DFT results

r2SCAN+rVV10 predicts that Na2Be3Al2F14 (space group P21) has a magnetic moment per atom of 0.00 μB per atom.